First-principles data

MoI2 (Cmce)
functional: r²SCAN
volume of the unit cell (Z = 24): 2729 Å³
volume per atom: 37.90 Å³

Zn7Se2Te5 (R3m)
functional: Stillinger-Weber (force field)
volume of the unit cell (hexagonal axes, Z = 3): 1123 Å³

CuScOS (No. 166)
functional: GGA-PBEsol
volume of the unit cell (hexagonal axes): 319.8 Å³
number of formula units Z: 6

HgZn4TeSe4 (Imm2)
functional: r²SCAN
volume of the unit cell: 499.6 Å³
number of formula units Z: 2

ScLiGeO4 (No. 91)
functional: r²SCAN
volume of the unit cell (28 atoms): 294.0 Å³

Na3Sc3Ga2N6 (P-6)
functional: LDA
volume of the unit cell (Z = 1): 178.3 Å³

UBaO2Br6 (No. 1)
functional: GGA-PBEsol
volume of the unit cell: 324.0 Å³
number of atoms in the cell: 10
volume per atom: 32.40 Å³

Mn2Ir (Cmcm)
functional: r²SCAN
volume of the unit cell (Z = 4): 165.8 Å³